DFT results

## rhombohedral BaTiO3 (space group R3m)
DFT-PBEsol results
unit cell volume (hexagonal axes, Z = 3): 191.9 Å³
volume per atom: 12.80 Å³

## Hg₄S₃Te (space group Pm)
HISS results
unit cell volume: 220.2 Å³
number of atoms in the cell: 8

## W₂O₅ (tungsten(V) oxide) (space group Cmmm)
DFT-r2SCAN results
cell volume: 184.7 Å³
number of atoms in the cell: 14

## LaYB₈C₄ (space group I4/mmm)
PET-OMat-S (machine-learned potential) results
volume of the unit cell: 259.4 Å³
number of formula units Z: 2

## Sr₃Hg (space group Pnma)
DFT-PBE results
unit cell volume: 715.5 Å³
number of atoms in the cell: 16

## Ni5InSn2 (space group Cmmm)
DFT-r2SCAN results
conventional cell volume (Z = 2): 223.7 Å³
volume per atom: 13.98 Å³

## B₄PBiSb₂ (space group R3m)
DFT-HSE06 results
unit-cell volume (hexagonal axes): 403.8 Å³
number of formula units Z: 3

## InAl₃N₄ (space group Pmn2₁)
HSEsol results
unit cell volume: 180.8 Å³
number of formula units Z: 2
volume per atom: 11.30 Å³

## TaSi₂C₃ (space group Cmc2₁)
r²SCAN+SOC results
volume of the conventional unit cell (24 atoms): 271.4 Å³

## MnP-type cobalt monoarsenide
DFT-r2SCAN results
cell volume V: 105.6 Å³
number of formula units Z: 4

## PuIn₃ (space group Pm3̄m)
OFR2 results
unit cell volume (Z = 1): 96.30 Å³
volume per atom: 24.08 Å³

## In3Sc2Au2Zn (space group P-4m2)
DFT-r2SCAN results
cell volume V: 158.6 Å³
number of atoms in the cell: 8

## LiMnF₃ (space group P1)
DFT-r2SCAN results
volume of the conventional unit cell: 336.9 Å³
number of formula units Z: 6

## ScBiSe₃ (space group P2₁/m)
DFT-PBEsol results
unit cell volume (Z = 2): 270.4 Å³
volume per atom: 27.04 Å³

## W2TiB2 (space group P4/mbm)
DFT-PBEsol results
unit cell volume: 111.1 Å³
number of formula units Z: 2

## BeCdSi₂P₄ (space group I4̄)
DFT-r2SCAN results
conventional cell volume: 302.5 Å³
number of formula units Z: 2
volume per atom: 18.90 Å³

## CaCu3 (space group R-3m)
GAM results
remark: doubtful: it relaxed to a cell whose proportions differ from the given one's by over 8%
cell volume (hexagonal axes, Z = 3): 225.6 Å³

## Mg3Hf6N8 (space group P-3m1)
DFT-r2SCAN results
unit cell volume: 204.7 Å³
number of formula units Z: 1
volume per atom: 12.04 Å³

## SnSi₄C₅ (space group I4̄m2)
GFN1-xTB (tight binding) results
cell volume: 233.2 Å³
number of formula units Z: 2
volume per atom: 11.66 Å³

## ZrMo₃Ge₂ (space group I4mm)
PET-MAD-S 1.6 (machine-learned potential) results
remark: doubtful: it relaxed to a cell whose proportions differ from the given one's by over 8%
unit cell volume: 197.7 Å³
number of atoms in the cell: 12
volume per atom: 16.48 Å³

## Cs₂NaAlP₂ (space group Ibam)
DFT-r2SCAN results
unit-cell volume: 702.7 Å³
number of formula units Z: 4

## CeFeGa₂ (space group Cmcm)
PET-OMat-S (machine-learned potential) results
volume of the conventional unit cell: 296.0 Å³
number of atoms in the cell: 16

## CaMgCoSnS4 (space group Pm)
DFT-r2SCAN results
cell volume V: 1796 Å³
number of atoms in the cell: 80

## Ta3Ni2Al4 (space group C222)
DFT-PBEsol results
unit cell volume (Z = 2): 273.6 Å³